Simulation summary

Compound	Space group	Functional	Result
MgNb3O8	Cm	DFT-r2SCAN	per-atom electron population of the occupied Nb(4d) states 2.6; occupied Nb 4d band center relative to the valence band maximum -6.58 eV; per-atom electron population of the occupied O(2p) states 4.9; occupied O 2p band center relative to the valence band maximum -5.62 eV
Y6BiSb5	C2/m	r²SCAN+rVV10	per-atom electron population of the occupied Y(4d) states 2.0; per-atom electron population of the occupied Bi(6s) states 1.6; DOS-weighted average of E − EF over occupied Bi 6s states -10.81 eV; per-atom electron population of the occupied Bi(6p) states 3.9; DOS-weighted average of E − EF over occupied Bi 6p states -2.13 eV; per-atom electron population of the occupied Sb(5s) states 1.5
V4Ir2CN	P-3m1	DFT-r2SCAN	per-atom electron population of the occupied V(3d) states 3.8; DOS-weighted average of E − EF over occupied V 3d states -2.91 eV; per-atom electron population of the occupied Ir(5d) states 7.9; DOS-weighted average of E − EF over occupied Ir 5d states -3.55 eV; per-atom electron population of the occupied C(2p) states 3.3; DOS-weighted average of E − EF over occupied C 2p states -4.78 eV
BaHfSi2O7	C2	DFT-r2SCAN	per-atom electron population of the occupied Ba(5p) states 5.9; occupied Ba 5p band center relative to the valence band maximum -9.82 eV; per-atom electron population of the occupied Hf(5d) states 1.7; occupied Hf 5d band center relative to the valence band maximum -3.31 eV; per-atom electron population of the occupied Si(3p) states 0.9; occupied Si 3p band center relative to the valence band maximum -4.10 eV
YPt4Ga6	P-6m2	DFT-r2SCAN	per-atom electron population of the occupied Ga(4p) states 2.1; DOS-weighted average of E − EF over occupied Ga 4p states -4.23 eV
TlCuPaTe4	P21/m	r²SCAN+rVV10	per-atom electron population of the occupied Pa(5f) states 1.8; DOS-weighted average of E − EF over occupied Pa 5f states -1.50 eV; per-atom electron population of the occupied Te(5s) states 1.7; DOS-weighted average of E − EF over occupied Te 5s states -11.35 eV; per-atom electron population of the occupied Te(5p) states 4.2; DOS-weighted average of E − EF over occupied Te 5p states -2.91 eV
Y4GaTe2S	P2/m	r²SCAN+rVV10	per-atom electron population of the occupied Te(5s) states 1.6; DOS-weighted average of E − EF over occupied Te 5s states -12.40 eV; per-atom electron population of the occupied Te(5p) states 4.5; DOS-weighted average of E − EF over occupied Te 5p states -4.01 eV; per-atom electron population of the occupied S(3p) states 4.7; DOS-weighted average of E − EF over occupied S 3p states -5.13 eV
NaIn2WF8	C2/m	r²SCAN+U	per-atom electron population of the occupied In(5s) states 1.2; occupied In 5s band center relative to the valence band maximum -3.54 eV; per-atom electron population of the occupied In(5p) states 0.7; occupied In 5p band center relative to the valence band maximum -4.75 eV; per-atom electron population of the occupied W(5d) states 3.3; occupied W 5d band center relative to the valence band maximum -5.38 eV
Gd2MgGe2	P4/mbm	DFT-r2SCAN	per-atom electron population of the occupied Ge(4p) states 3.2; DOS-weighted average of E − EF over occupied Ge 4p states -2.51 eV
barium orthotellurate	P21/c	DFT-r2SCAN	per-atom electron population of the occupied Ba(5p) states 5.9; occupied Ba 5p band center relative to the valence band maximum -10.73 eV; per-atom electron population of the occupied Te(5s) states 0.7; occupied Te 5s band center relative to the valence band maximum -8.43 eV; per-atom electron population of the occupied Te(5p) states 1.2; occupied Te 5p band center relative to the valence band maximum -4.40 eV
Ge3As4	P-43m	DFT-r2SCAN	per-atom electron population of the occupied Ge(4s) states 1.4; occupied Ge 4s band center relative to the valence band maximum -9.03 eV; per-atom electron population of the occupied Ge(4p) states 2.5; per-atom electron population of the occupied As(4s) states 1.7; occupied As 4s band center relative to the valence band maximum -10.45 eV; per-atom electron population of the occupied As(4p) states 3.4
Y3PdPt2InSn2	Amm2	DFT-r2SCAN	per-atom electron population of the occupied In(5s) states 1.1; DOS-weighted average of E − EF over occupied In 5s states -6.04 eV; per-atom electron population of the occupied In(5p) states 2.3; DOS-weighted average of E − EF over occupied In 5p states -2.61 eV; per-atom electron population of the occupied Sn(5s) states 1.3; DOS-weighted average of E − EF over occupied Sn 5s states -7.93 eV
Gd3(BO3)2F3	C2/c	DFT-r2SCAN	per-atom electron population of the occupied Gd(5d) states 1.0; occupied Gd 5d band center relative to the valence band maximum -3.26 eV; per-atom electron population of the occupied Gd(4f) states 7.1; occupied Gd 4f band center relative to the valence band maximum -2.33 eV; per-atom electron population of the occupied B(2p) states 1.0; occupied B 2p band center relative to the valence band maximum -4.47 eV
Pr2NiZrO6	P21/c	r²SCAN+U	per-atom electron population of the occupied Pr(5d) states 1.2; occupied Pr 5d band center relative to the valence band maximum -2.70 eV; per-atom electron population of the occupied Ni(3d) states 8.2; occupied Ni 3d band center relative to the valence band maximum -2.29 eV; per-atom electron population of the occupied Zr(4d) states 1.8; occupied Zr 4d band center relative to the valence band maximum -3.10 eV
ScHf3Ge4	Pm	DFT-r2SCAN	per-atom electron population of the occupied Sc(3d) states 2.0; DOS-weighted average of E − EF over occupied Sc 3d states -2.05 eV; per-atom electron population of the occupied Hf(5d) states 3.2; DOS-weighted average of E − EF over occupied Hf 5d states -2.54 eV; per-atom electron population of the occupied Ge(4s) states 1.3; DOS-weighted average of E − EF over occupied Ge 4s states -9.43 eV
groatite (NaCaMn2(HPO4)2(PO4))	-	r²SCAN+U	per-atom electron population of the occupied Mn(3d) states 5.2; occupied Mn 3d band center relative to the valence band maximum -2.08 eV; per-atom electron population of the occupied H(1s) states 0.4; occupied H 1s band center relative to the valence band maximum -9.26 eV; per-atom electron population of the occupied P(3p) states 1.1; occupied P 3p band center relative to the valence band maximum -6.36 eV
TaNbWRu	F-43m	DFT-r2SCAN	per-atom electron population of the occupied Ta(5d) states 3.8; DOS-weighted average of E − EF over occupied Ta 5d states -3.04 eV; per-atom electron population of the occupied Nb(4d) states 4.1; DOS-weighted average of E − EF over occupied Nb 4d states -3.08 eV; per-atom electron population of the occupied W(5d) states 5.1; DOS-weighted average of E − EF over occupied W 5d states -2.50 eV
Ba2SrAs4	Fdd2	r²SCAN+rVV10	per-atom electron population of the occupied Ba(5p) states 6.0; occupied Ba 5p band center relative to the valence band maximum -13.06 eV; per-atom electron population of the occupied As(4s) states 1.8; occupied As 4s band center relative to the valence band maximum -9.91 eV; per-atom electron population of the occupied As(4p) states 4.2; occupied As 4p band center relative to the valence band maximum -1.94 eV
Y3ScSb2	Ibam	r²SCAN+rVV10	per-atom electron population of the occupied Sb(5p) states 3.8; DOS-weighted average of E − EF over occupied Sb 5p states -3.21 eV
Y4Mg3Cu2	C2/m	DFT-r2SCAN	per-atom electron population of the occupied Y(4d) states 2.4; DOS-weighted average of E − EF over occupied Y 4d states -1.34 eV; per-atom electron population of the occupied Cu(3d) states 9.7; DOS-weighted average of E − EF over occupied Cu 3d states -3.33 eV
La3AgSnSe7	P63	r²SCAN+rVV10	per-atom electron population of the occupied Ag(4d) states 9.8; occupied Ag 4d band center relative to the valence band maximum -3.85 eV; per-atom electron population of the occupied La(5d) states 1.8; per-atom electron population of the occupied La(4f) states 0.2; occupied La 4f band center relative to the valence band maximum -1.31 eV; per-atom electron population of the occupied Sn(5s) states 1.2
Tl2AgPdF6	I4/m	DFT-r2SCAN	per-atom electron population of the occupied Tl(6s) states 1.9; DOS-weighted average of E − EF over occupied Tl 6s states -3.77 eV; per-atom electron population of the occupied Tl(6p) states 0.4; DOS-weighted average of E − EF over occupied Tl 6p states -4.73 eV; per-atom electron population of the occupied Ag(4d) states 9.7; DOS-weighted average of E − EF over occupied Ag 4d states -2.36 eV
La2Ir4Ga3Al	P-4m2	DFT-r2SCAN	per-atom electron population of the occupied La(5d) states 2.0; DOS-weighted average of E − EF over occupied La 5d states -3.00 eV; per-atom electron population of the occupied La(4f) states 0.2; DOS-weighted average of E − EF over occupied La 4f states -2.06 eV; per-atom electron population of the occupied Ir(5d) states 8.1; DOS-weighted average of E − EF over occupied Ir 5d states -2.65 eV
Sr2Pt2In	C2/c	DFT-r2SCAN	per-atom electron population of the occupied Pt(5d) states 9.3; DOS-weighted average of E − EF over occupied Pt 5d states -3.03 eV; per-atom electron population of the occupied In(5s) states 1.5; DOS-weighted average of E − EF over occupied In 5s states -5.64 eV; per-atom electron population of the occupied In(5p) states 2.6; DOS-weighted average of E − EF over occupied In 5p states -2.41 eV